Calculated properties

r2SCAN gives orthorhombic TaNb5As2P4 [Imm2] (ε_biax = -3% in the (001) plane) an elastic strain energy of 34.85 meV atom⁻¹ and a direction-averaged in-plane stress σ_ip (positive for tension) of -11.19 GPa. r2SCAN gives Mg3Co4Ga [P4/mmm] (remark: doubtful: it relaxed to a cell whose proportions differ from the given one's by over 8%) a lowest Γ-point phonon frequency excluding acoustic modes (imaginary reported as negative) of 94.90 cm^-1. r2SCAN with spin–orbit coupling predicts that hole carriers in cubic Mg2HfO4 [Fd-3m] has a Seebeck coefficient S at T = 600 K and doping concentration 1e+18 cm⁻³ of 832 μV K⁻¹, a Seebeck coefficient S at T = 600 K and doping concentration 1e+19 cm⁻³ of 633 μV K⁻¹, a Seebeck coefficient S at T = 600 K and doping concentration 1e+20 cm⁻³ of 435 μV K⁻¹ and a Seebeck coefficient S at T = 600 K and doping concentration 1e+21 cm⁻³ of 238 μV K⁻¹. HSE06 predicts that electrons as charge carriers in monoclinic Nd2O2(O2) [C2/m] has a Seebeck coefficient S at T = 600 K and doping concentration 1e+18 cm⁻³ of -634 μV K⁻¹, a Seebeck coefficient S at T = 600 K and doping concentration 1e+19 cm⁻³ of -436 μV K⁻¹ and a Seebeck coefficient S at T = 600 K and doping concentration 1e+20 cm⁻³ of -245 μV K⁻¹. r2SCAN gives Yb [Fm-3m] a N_5d(E_F) of Yb in states/(eV·Yb atom) of 0.46 and a N_4f(E_F) of Yb in states/(eV·Yb atom) of 0.26. HSE06 predicts that rhombohedral BaLi4P2 [R-3m] has a calculated direct gap E_g,dir of 2.027 eV and a direction-averaged hole mass m_h (harmonic mean) of 0.486 m_e. r2SCAN (on a learned potential's structures, which DFT didn't relax again where its forces were small, with any size correction from that potential's own relaxations) gives CrSi2-type NbGe2 (ion: Ge, by: vacancy, directions: 1) a migration energy for vacancy-mediated Ge diffusion along the most favorable pathway of 0.34 eV. r2SCAN+rVV10 predicts that the trigonal Nd2TeS2 (0001) surface [P-3m1] (outermost layer S, subsurface Nd, from the bulk band edges) (remark: 4f levels left out) has a surface ionization energy of 5.91 eV. r2SCAN+rVV10 gives P63/mmc TaS2(0001) on Fm-3m LiF(100) a minimum atom–atom distance between film and substrate of 2.94 Å and a dipole potential step across the interface of -0.178 eV. HSE06 predicts that 1T-HfSe2 [P-3m1] has a calculated band gap of 1.20 eV. In the lab, HfSe2 (P-3m1) shows a band gap of 1.13 eV (CdI2 type, indirect, optical absorption). rVV10 predicts that rhombohedral CoRh3Te4Br4 [R3m] (remark: doubtful: two programs disagree under rVV10) has an effective mass of electrons of 0.72 m_e. r2SCAN predicts that tetragonal Sc3RuZn2 [P4/mmm] has a DOS(E_F) of 0.60 per eV per atom. r2SCAN with spin–orbit coupling gives CdSnSbAs [I212121] (remark: The undoped crystal's own electrons and holes change the coefficient by 10 μV/K or more up to 10¹⁹ per cm³ at 300 K, up to 10¹⁹ at 600 K and up to 10²⁰ at 900 K, and the second set's often at heavier doping and lower temperature too. Those values, of which some even have their sign reversed, hang on the gap, and on giving electrons and holes the same relaxation time. r2SCAN usually makes a gap too narrow. HSE06 gives these bands a gap of 0.01 eV) a S_c (undoped, 300 K) of -65 μV K⁻¹, a S_c (undoped, 600 K) of -72 μV K⁻¹ and a S_c (undoped, 900 K) of -78 μV K⁻¹. r2SCAN+rVV10 gives an orthorhombic NiSi(111)/orthorhombic SrZnO2(100) stack a minimum atom–atom distance between film and substrate of 1.59 Å and a dipole potential step across the interface of 0.95 eV. HSE06 gives the (110) surface of LiScIrSb [F-43m] (11.3 Å film) (remark: doubtful: it includes the strain energy of another functional's geometry) a surface energy of 1.22 J/m2. r2SCAN+D4 predicts that rhombohedral Y3N2 [R-3m] has a maximum magnetic moment on an individual atom of 0.08 Bohr magnetons, a spontaneous magnetization of 0.00 T and a Fermi-level spin polarization magnitude of 0.00 %. r2SCAN gives cubic PdGaAl [F-43m] a K_0 of 119 GPa. r2SCAN gives the tetragonal LaCoIn5 (100) surface [P4/mmm] (outermost layer a half layer of In, subsurface LaCoIn2) a local magnetic moment of the topmost Co atoms of 1.34 Bohr magnetons. r2SCAN with HSE06 band edges gives the point defect F_{O} in orthorhombic TiSn3O8 [Immm] (Wyckoff 8m, x = 0.24, y = 0, z = 0.19, optimal growth conditions for forming this defect) (remark: further charges may be stable) an E_f(q = +1, E_F = E_VBM) of -2.65 eV and an E_f(q = 0, E_F = E_VBM) of 0.40 eV. r2SCAN predicts that hexagonal La3CuSnS7 [P63] (at a temperature of 300 K) has a lattice thermal conductivity κ_L of an individual 100 nm crystallite along the a axis of 1.1 W/mK, a lattice thermal conductivity κ_L of an individual 100 nm crystallite along the b axis of 1.1 W/mK and a lattice contribution to the thermal conductivity along c within one grain of size 100 nm of 1.4 W/mK. HSE06 gives orthorhombic Li2Ba4Cd3As6 [Cmcm] a calculated E_g (direct) of 1.03 eV and a calculated E_g (with SOC) of 0.94 eV. rVV10 predicts that trigonal Zr2SnPtSe8 [P3m1] (ε_biax = +1% in the (0001) plane) has a lowest Γ-point phonon frequency excluding acoustic modes (imaginary reported as negative) of 16.75 cm^-1. r2SCAN predicts that ZrCu2Zn20 [Fd-3m] has an elastic stiffness C11 of 152 GPa, an elastic stiffness C12 of 82.2 GPa and an elastic stiffness C44 of 57.6 GPa. r2SCAN+rVV10 gives an orthorhombic Ca3GeO(121)/cubic SrTiO3(110) stack, lattice match 2 an ideal work of separation of 1.09 J/m2 and a minimum atom–atom distance between film and substrate of 2.30 Å. r2SCAN gives hexagonal In2(HPO3)3 [P63/m] (at a temperature of 300 K) a volumetric heat capacity at constant volume of 1.80 MJ/(m³ K). r2SCAN+D3(BJ) gives InGa5Te3Se3 [Cm] a direction-averaged hole mass m_h (harmonic mean) of 0.421 m_e. r2SCAN+U+rVV10 predicts that triclinic CsMnSn2Cl8 [P-1] has an effective electron mass at 11° to the [10−1] direction of 5.5 m_e, an effective electron mass at 20° to the [110] direction of 7.5 m_e and an effective electron mass at 11° to the [1−11] direction of 41 m_e. r2SCAN+rVV10 gives orthorhombic CsK2PdO2 [Pnnm] a highest spin moment in any atom-centred sphere of 0.46 Bohr magnetons and an energy of the most stable non-altermagnetic spin configuration with respect to the most stable altermagnetic one of -0.5 meV per magnetic atom. r2SCAN predicts that the point defect Zn_{Al} (next to 4 Co and 4 Ti) in tetragonal TiTaCo2Al4 [P4mm] (Zn doping level: 25%) has a density of electronic states g(E) within roughly 0.4 eV on either side of the Fermi level of 0.654 states/eV per atom. r2SCAN gives orthorhombic Sr2CaO3 [Fddd] an O rms displacement from equilibrium along a, ⟨u_a²⟩^(1/2), at 298 K of 0.085 Å, a square root of the b-axis mean-square displacement of O at 298 K of 0.085 Å and a root mean square atomic displacement (O, ∥ c, 298 K) of 0.085 Å. r2SCAN predicts that tetragonal Pb2MgSi2O7 [P-421m] has an elastic stiffness constant C13 of 51.52 GPa, an elastic stiffness constant C33 of 131.0 GPa, an elastic stiffness constant C44 of 37.16 GPa, a ν_VRH of 0.295, a v_L (polycrystal) of 4.743 km/s and an isotropic aggregate V_S of 2.558 km/s. r2SCAN gives monoclinic Hf6C5N [C2/m] an elastic stiffness C44 of 209 GPa, an elastic stiffness C55 of 208 GPa, an elastic stiffness C66 of 204 GPa, an elastic stiffness C15 of -6.0 GPa, an elastic stiffness C25 of 6.4 GPa and an elastic stiffness C35 of 0.2 GPa.